[r²SCAN+rVV10] Ba2AsCl (space group R-3m), (0001) surface (remark: about 0.6 eV less on a face of like energy): surface ionization potential (semilocal DFT) = 3.95 eV, surface semi-local DFT electron affinity (EA) = 2.72 eV
[r²SCAN+rVV10] Sm2Ti2O7 (space group Fd-3m), (100) surface (remark: 4f levels left out): surface ionization potential (semilocal DFT) = 2.80 eV, surface semi-local DFT electron affinity (EA) = -0.51 eV
[DFT-r2SCAN] BaSrMgTeO6 (space group F-43m), (111) surface (remark: from the mean of two faces 0.5 eV apart): surface ionization potential (semilocal DFT) = 4.36 eV, surface semi-local DFT electron affinity (EA) = 1.22 eV